First-principles data

formula	symmetry	case	method	remark	result
C$_{2}$H$_{12}$F$_{6}$N$_{2}$O$_{6}$P$_{2}$U$_{2}$	P$\bar{1}$	-	r2SCAN+rVV10	-	average Bader volume per N atom 11.7 Å³; average Bader volume per H atom 4.7 Å³; average Bader volume per U atom 15.9 Å³; average Bader volume per C atom 7.6 Å³; average Bader volume per P atom 3.7 Å³; average Bader volume per O atom 15.8 Å³
Pd$_{3}$Ag$_{2}$Zn	Cmmm	-	r2SCAN meta-GGA	-	mean ε2 over 800–2500 nm (interband only, no Drude term) 22
LiMoRuGa	F$\bar{4}$3m	300 K	r2SCAN meta-GGA	-	phonon frequency below which 50% of the heat is carried 105 cm^-1; phonon frequency below which 90% of the heat is carried 185 cm^-1
Fe$_{6}$Pd$_{12}$Zn	R$\bar{3}$	-	r2SCAN meta-GGA	-	N(E$_{F}$) 0.61 per eV per atom
Ta$_{6}$Mo$_{12}$Ga$_{5}$AlB$_{24}$	Pmmm	-	r2SCAN meta-GGA	-	crystal density 9.62 g/cc; energy relative to competing phases 48 meV per atom; E$_{coh}$ per atom 6.38 eV atom⁻¹; DOS at E$_{F}$ 0.25 per eV per atom
Ba$_{2}$Sr$_{3}$Sn$_{4}$	P2$_{1}$/c	-	r2SCAN meta-GGA	-	DOS at the Fermi level (SOC included) 0.92 per eV per atom
AcCuTe$_{2}$	P2$_{1}$/c	-	r2SCAN+rVV10	-	net magnetization 0.00 μB per atom
SnPuK2Br8	P2/m, monoclinic	-	r2SCAN+rVV10	-	calculated E$_{g}$^dir 0.25 eV; calculated fundamental gap including spin–orbit effects 0.20 eV
Cu2PdF8	C2/m	-	r2SCAN+U+rVV10	-	hull distance 89 meV per atom; crystal density 4.85 g/cc
CsGeTaS$_{5}$	P$\bar{1}$	-	r2SCAN+SOC	The undoped crystal's own electrons and holes change the coefficient by 10 μV/K or more up to 10¹⁸ per cm³ at 900 K, and the second set's often at heavier doping and lower temperature too. Those values hang on the gap, and on giving electrons and holes the same relaxation time. r2SCAN usually makes a gap too narrow. HSE06 gives these bands a gap of 1.70 eV	undoped thermopower S at 600 K with relaxation time inversely proportional to the DOS -1016 uV/K; undoped thermopower S at 900 K with relaxation time inversely proportional to the DOS -714 uV/K
InSnBi	Pnma	-	AM05	-	mean density of states in a window of roughly ±0.4 eV centred on E$_{F}$ 0.530 states/eV per atom
CaZnNI	Pbca	-	r2SCAN+rVV10	-	crystal density 4.19 g/cc; energy relative to competing phases 95 meV per atom; E$_{coh}$ per atom 3.51 eV atom⁻¹